Computed values

Li3Cu3V2O8 (#15)
functional: r2SCAN
cell volume V: 714.9 Å³
number of atoms in the cell: 64

TaVO5 (I4mm)
functional: PBEsol
unit-cell volume: 237.3 Å³
number of atoms in the cell: 14

TiRuNbN3 (#156)
functional: PBE
volume of the unit cell (6 atoms): 61.27 Å³
volume per atom: 10.21 Å³

Zn2Al2S5 (#5)
functional: r²SCAN+rVV10
cell volume (Z = 2): 366.5 Å³

Nb2Co2GaAs (#122)
functional: PBEsol
unit cell volume (24 atoms): 358.9 Å³

SrCuTeF (#129)
functional: HSE06
conventional cell volume: 167.8 Å³
number of formula units Z: 2

Mg8HgBe7Te16 (#82)
functional: HSEsol
unit-cell volume (Z = 2): 1772 Å³

SrAl2SnO6 (#123)
functional: rigid-ion Morse (force field)
volume of the unit cell (Z = 1): 103.6 Å³

Be2Si (Fm-3m)
functional: HSE06
volume of the unit cell: 146.5 Å³
number of formula units Z: 4
volume per atom: 12.21 Å³

Fe3Co2Ni (#123)
functional: PBE
volume of the conventional unit cell (Z = 1): 69.04 Å³

V2FePt3 (P2/c)
functional: r2SCAN
volume of the conventional unit cell (12 atoms): 169.8 Å³

Al5N3As2 (#5)
functional: PBEsol
conventional cell volume: 285.5 Å³
number of atoms in the cell: 20

Hg2Zn3SeS2Te2 (#8)
functional: PBEsol
volume of the unit cell: 510.6 Å³
number of formula units Z: 2
volume per atom: 25.53 Å³

GeAl2O4 (Ama2)
functional: MACE-MPA-0 (machine-learned potential)
conventional cell volume (28 atoms): 407.3 Å³
volume per atom: 14.55 Å³

Sr2CoVO6 (Fm-3m)
functional: HSE06
unit-cell volume (Z = 4): 432.1 Å³

InNbO4 (P2/c)
functional: r2SCAN
conventional cell volume: 145.1 Å³
number of atoms in the cell: 12